DFT results

r²SCAN run on SmMgGa intermetallic (P-62m, #189) finished: plasmonic quality −ε1/ε2 at 633 nm = 0.06, sunlight absorbed by an opaque piece = 41 %, daylight through a 10 nm film = 19 %, width of hyperbolic range = 0.00 eV, mean interband ε2 from 800 to 2500 nm = 37